Ag(O2)F in P21 by r2SCAN+rVV10 -> bulk over shear modulus 2.74, longitudinal sound speed 3.20 km/s, transverse sound speed 1.59 km/s, mean sound speed 1.78 km/s, Debye temperature 223 K, minimum lattice thermal conductivity 0.63 W/(m K)
Al4ScSr in F-43m, No. 216 by DFT-r2SCAN (remark: metallic, and in good metals electrons carry most of the heat) -> bulk over shear modulus 1.53, longitudinal sound speed 6.33 km/s, transverse sound speed 3.74 km/s, mean sound speed 4.14 km/s, Debye temperature 450 K, minimum lattice thermal conductivity 1.0 W/(m K)
Al2SeS2 in C2/m, No. 12 by r2SCAN+rVV10 -> bulk over shear modulus 1.70, longitudinal sound speed 4.47 km/s, transverse sound speed 2.57 km/s, mean sound speed 2.85 km/s, Debye temperature 306 K, minimum lattice thermal conductivity 0.70 W/(m K)
Sn8Co in P-62m, No. 189 by DFT-r2SCAN (remark: metallic, and in good metals electrons carry most of the heat) -> bulk over shear modulus 5.61, longitudinal sound speed 2.90 km/s, transverse sound speed 1.10 km/s, mean sound speed 1.25 km/s, Debye temperature 127 K, minimum lattice thermal conductivity 0.33 W/(m K)
Mo3V4Ti4 in C2/m, No. 12 by DFT-r2SCAN (remark: metallic, and in good metals electrons carry most of the heat) -> bulk over shear modulus 2.89, longitudinal sound speed 5.68 km/s, transverse sound speed 2.76 km/s, mean sound speed 3.11 km/s, Debye temperature 373 K, minimum lattice thermal conductivity 1.0 W/(m K)
Au5GeBi in P4/mmm, No. 123 by DFT-r2SCAN (remark: metallic, and in good metals electrons carry most of the heat) -> bulk over shear modulus 11.3, longitudinal sound speed 2.80 km/s, transverse sound speed 0.79 km/s, mean sound speed 0.90 km/s, Debye temperature 97 K, minimum lattice thermal conductivity 0.32 W/(m K)
Sc2Fe2GeSiC in Cm by DFT-r2SCAN (remark: metallic, and in good metals electrons carry most of the heat) -> bulk over shear modulus 1.71, longitudinal sound speed 6.56 km/s, transverse sound speed 3.76 km/s, mean sound speed 4.18 km/s, Debye temperature 511 K, minimum lattice thermal conductivity 1.3 W/(m K)
BaCu2(PO4)2 in P-1 by DFT-r2SCAN -> bulk over shear modulus 1.96, longitudinal sound speed 4.85 km/s, transverse sound speed 2.67 km/s, mean sound speed 2.98 km/s, Debye temperature 368 K, minimum lattice thermal conductivity 0.98 W/(m K)
Nb5BaO8 in P4/m, No. 83 by DFT-r2SCAN (remark: metallic, and in good metals electrons carry most of the heat) -> bulk over shear modulus 2.02, longitudinal sound speed 6.80 km/s, transverse sound speed 3.71 km/s, mean sound speed 4.14 km/s, Debye temperature 525 K, minimum lattice thermal conductivity 1.4 W/(m K)
C8H8AgN3O3 in P-1, No. 2 by r2SCAN+rVV10 -> bulk over shear modulus 3.29, longitudinal sound speed 3.71 km/s, transverse sound speed 1.72 km/s, mean sound speed 1.94 km/s, Debye temperature 272 K, minimum lattice thermal conductivity 0.88 W/(m K)
cubic MoLiCsO4 by DFT-r2SCAN -> bulk over shear modulus 2.67, longitudinal sound speed 4.05 km/s, transverse sound speed 2.02 km/s, mean sound speed 2.27 km/s, Debye temperature 244 K, minimum lattice thermal conductivity 0.59 W/(m K)
SrAg6Ga2 in P4/mmm by DFT-r2SCAN (remark: metallic, and in good metals electrons carry most of the heat) -> bulk over shear modulus 3.80, longitudinal sound speed 3.46 km/s, transverse sound speed 1.53 km/s, mean sound speed 1.72 km/s, Debye temperature 190 K, minimum lattice thermal conductivity 0.50 W/(m K)
NbAsSe5 in P2_1/m, No. 11 by r2SCAN+rVV10 (remark: metallic, and in good metals electrons carry most of the heat) -> bulk over shear modulus 1.60, longitudinal sound speed 3.24 km/s, transverse sound speed 1.89 km/s, mean sound speed 2.10 km/s, Debye temperature 220 K, minimum lattice thermal conductivity 0.49 W/(m K)
LaIrGe2 in Cmcm by DFT-r2SCAN (remark: metallic, and in good metals electrons carry most of the heat) -> bulk over shear modulus 2.61, longitudinal sound speed 4.25 km/s, transverse sound speed 2.14 km/s, mean sound speed 2.40 km/s, Debye temperature 259 K, minimum lattice thermal conductivity 0.63 W/(m K)
Ag2Ba2AsP in P-6m2, No. 187 by r2SCAN+rVV10 -> bulk over shear modulus 1.57, longitudinal sound speed 4.08 km/s, transverse sound speed 2.39 km/s, mean sound speed 2.65 km/s, Debye temperature 265 K, minimum lattice thermal conductivity 0.55 W/(m K)
SnZn2S4 in I-42m, No. 121 by DFT-r2SCAN -> bulk over shear modulus 1.70, longitudinal sound speed 4.34 km/s, transverse sound speed 2.49 km/s, mean sound speed 2.77 km/s, Debye temperature 292 K, minimum lattice thermal conductivity 0.65 W/(m K)